Computed values

At the r²SCAN level, CaLa₂Mg [P4/mmm] shows a cell volume of 144.7 Å³ and a number of formula units Z of 1. According to HSE, Y₂Pd₅Si₂ [P4/mmm] has a cell volume (9 atoms) of 153.2 Å³. At the BEEF-vdW level, Ta₂Nb₂CN [P3m1] shows a cell volume (6 atoms) of 83.23 Å³ and a volume per atom of 13.87 Å³. At the r2SCANh level, Li₂BeGeO₄ [Pc] shows a cell volume of 148.0 Å³, a number of formula units Z of 2 and a volume per atom of 9.250 Å³.